First-principles data

| Compound | Symmetry | Theory | Debye characteristic temperature from elastic data [K] |
|---|---|---|---|
| orthorhombic Sc<sub>2</sub>ZrSe<sub>4</sub> | Cmmm | GGA-PBEsol | 341.1 |